Computed values

r²SCAN+rVV10 run on orthorhombic Gd₂BaTe₄ [Pnma, orthorhombic], Mössbauer hyperfine parameters of 155Gd finished: average isomer shift relative to the SmPd₃ source = 0.52 mm/s
r²SCAN run on tetragonal lutetium pyrosilicate (Lu₂Si₂O₇) [P4₃2₁2, tetragonal] (remark: without LO-TO splitting) finished: ω_max(Γ) = 1056 cm⁻¹
HSE run on Ca5Ge3O11 [C2/m] finished: formation enthalpy = -2.6 eV per atom
r²SCAN run on Y2Pt6Sn [C2/m] finished: intensity reflection coefficient at 450 nm = 54 %, intensity reflection coefficient at 550 nm = 56 %, intensity reflection coefficient at 633 nm = 56 %, intensity reflection coefficient at 650 nm = 57 %